r²SCAN+rVV10 gives C₂₀H₂₀CoN₂O₈ (#2) a stiffness coefficient c11 of 29.9 GPa, a stiffness coefficient c12 of 13.4 GPa, a stiffness coefficient c13 of 17.8 GPa, a stiffness coefficient c22 of 26.3 GPa, a stiffness coefficient c23 of 25.8 GPa and a stiffness coefficient c33 of 83.6 GPa. DFT (r2SCAN) gives Sc₃ZrAu₄ (#166) (remark: metallic, and in good metals electrons carry most of the heat) a B/G of 3.68, a compressional wave velocity of 3.90 km s⁻¹, a S-wave velocity V_S of 1.74 km s⁻¹, an average sound speed v_avg of 1.96 km s⁻¹, a T_Debye of 217 K and a minimum lattice thermal conductivity κ_min of 0.57 W m-1 K-1. r²SCAN+rVV10 gives YO(NO3) (Pcca) (at 300 K) a C_V per unit volume of 2.40 MJ/(m³ K). DFT (r2SCAN) gives Na3Gd(CO3)3 (Ama2) a spin splitting between the valence band edges of 0.12 eV and an opposite-spin CBM relative to the overall CBM of 1.09 eV. r²SCAN+rVV10 gives Gd₂SnI₂ (#164) (600 K) a phonon frequency below which 50% of the heat is carried for a grain size of 100 nm of 42 cm⁻¹ and a phonon frequency below which 90% of the heat is carried for a grain size of 100 nm of 104 cm⁻¹. r²SCAN with HSE06 band edges predicts that a copper interstitial (Cuᵢ) in α-aluminum fluoride has a (+2/+1) CTL above the VBM of 2.83 eV, a (+2/+1) CTL below the CBM of 7.68 eV, a (+1/0) CTL above the VBM of 8.91 eV, a (+1/0) CTL below the CBM of 1.60 eV, a (0/-1) CTL above the VBM of 9.23 eV and a (0/-1) CTL below the CBM of 1.28 eV. DFT (r2SCAN) predicts that Rh₂NiGe (#225) has a stiffness coefficient c11 of 281 GPa, a stiffness coefficient c12 of 194 GPa and a stiffness coefficient c44 of 101 GPa. DFT (r2SCAN) gives SrZrTeO₆ (#163) a mean Sr Bader volume of 17.9 Å^3, a mean Zr Bader volume of 10.3 Å^3, a mean Te Bader volume of 8.5 Å^3 and a mean O Bader volume of 16.1 Å^3.